| formula | symmetry | method | remark | magnetic moment [μB/formula unit] |
|---|---|---|---|---|
| Np2CsSe6 | C2/m | r2SCAN+rVV10 | - | 7.00 |
| PdBa2O2F2 | I4/mmm | r2SCAN | - | 0.16 |
| Pt2NiCr | Pmmm | r2SCAN | - | 0.00 |
| Al3Co5 | Cmmm | r2SCAN | - | 5.97 |
| filled skutterudite Rh4LaP12 | - | PBE | - | 0.00 |
| AlInBa2O5 | P4/ncc | HSE06 | - | 0.00 |
| C3Bi | R-3m | r2SCAN+rVV10 | - | 0.00 |
| Ga7InAg8Se8S8 | P1 | r2SCANh | - | 0.00 |
| Al24Ga7YN32 | Cm | r2SCANh | - | 0.00 |
| Ba2ZnWO6 | Fm-3m | HSE06 | - | 0.00 |
| Al3Sc | I4/mmm | r2SCAN | - | 0.00 |
| BaCu4As3 | P4/mmm | r2SCAN | - | 0.00 |
| LaSe2 | P2_1/c | r2SCAN+rVV10 | - | 0.00 |
| Sn8AuCo15Mn8 | F-43m | r2SCAN | - | 42.87 |
| MoZnBa3O7 | Cmcm | r2SCAN | - | 0.00 |
| Ni5Pt | P4/mmm | BLYP+SOC | - | 3.23 |
| PS4 | P1 | r2SCAN+D4 | - | 0.00 |
| Nd3NTe3 | Pnma | HSE06 | 4f moments left out | 0.00 |
| CrInFeF6 | I-4m2 | r2SCAN+U | - | 7.00 |
| Nb3KS6 | P2_1/m | r2SCAN | - | 0.00 |
| ZnCu2SrO4 | P4/mmm | r2SCAN | - | 0.00 |
| YNaF4 | I4_1/amd | r2SCAN | - | 0.00 |
| BePbF4 | P3_221 | PBE | - | 0.00 |
| MnPb2O3 | P-3m1 | PBEsol | another spin order may be lower | 3.90 |
| GaCuRh2 | Fm-3m | r2SCAN | - | 0.00 |
| MgIrF6 | R-3 | r2SCAN | the magnetic order is undecided | 1.00 |
| WO2 | Pbcn | r2SCAN | - | 0.00 |
| Li4NiPdCu2H12 | R-3m | r2SCAN | - | 0.00 |
| FeSbTe | P2_1/c | r2SCAN | - | 0.00 |
| CuCd5O6 | P31m | PBEsol | another spin order may be lower | 1.01 |
| PrAg3Sb2 | P-3m1 | r2SCAN | another spin order may be lower | 2.24 |
| InPdNi3Gd | R3m | r2SCAN | another spin order may be lower | 6.80 |